Simulation summary

non-crystalline Ge6Se34.5Si19Te40.5; HSE06 hybrid DFT (remark: a learned potential made the glass); calculated gap without tail states 1.861 eV
non-crystalline As27Te73; HSE06 hybrid DFT (remark: a learned potential made the glass); calculated gap without tail states 1.202 eV
non-crystalline Ge13Se75Si12; HSE06 hybrid DFT (remark: a learned potential made the glass); calculated gap without tail states 2.469 eV
non-crystalline Ga15Ge37S42Sb6; HSE06 hybrid DFT (remark: a learned potential made the glass); calculated gap without tail states 1.802 eV